| Crystal | Space group | Theory | Result |
|---|---|---|---|
| tetragonal NiGa₅ | I4/mcm | DFT (PBEsol) | volume of the unit cell (Z = 4) 374.4 Å³; volume per atom 15.60 Å³ |
| tetragonal LaBiAl₂O₆ | I4̄2m | SevenNet-0 (machine-learned potential) | volume of the unit cell 221.0 Å³; number of formula units Z 2 |
| M-type lutetium tantalate | C2/c | MACE-MPA-0 (machine-learned potential) | volume of the unit cell (24 atoms) 288.0 Å³ |
| orthorhombic calcium metagermanate perovskite | - | DFT (PBE) | volume of the unit cell (20 atoms) 215.8 Å³; volume per atom 10.79 Å³ |